First-principles data

Compound; Symmetry; Method; dip position in the reflection spectrum [nm]; Reflectance at the dip [%]
TiPd3In; C2/m; DFT-r2SCAN; 420; 53